Formula	Symmetry	Theory	Remark	Magnetic moment per formula unit [μB]
Ni3SnGe	R-3m	DFT (r2SCAN)	-	0.00
SrCr₂(SeO₃)₄	P2/m	r²SCAN+U	-	0.00
ZrSn2Se4	C2/m	r²SCAN+rVV10	-	0.00
KCuC2	P4/mmm	DFT (r2SCAN)	-	0.00
Gd₃TaO₇	P1̄	DFT (r2SCAN)	-	0.00
Sc₃SeS₂	Fddd	DFT (r2SCAN)	-	0.00
Ta₅Al₃C	P6₃/mcm	DFT (r2SCAN)	-	0.00
Cr₂NiPd₈	C2/m	DFT (r2SCAN)	-	0.00
Al₁₈AsN₁₇	I4̄2d	DFT (r2SCAN)	-	0.00
NbAs	I4₁md	r²SCAN+rVV10	-	0.00
Ni2WSb	Fm-3m	DFT (r2SCAN)	another spin order may be lower	1.47
Hg₃Rh₂S₆	C2/m	r²SCAN+rVV10	-	0.00
BaN2	P42/mnm	DFT (r2SCAN)	-	0.00
TiGe₃N₅	P2₁/m	DFT (r2SCAN)	the magnetic order is undecided	0.14
LaCe₃O₄Br₄	Amm2	r²SCAN+rVV10	-	3.0
La₂ThI₂Br₅	I4/mmm	r²SCAN+U	-	0.00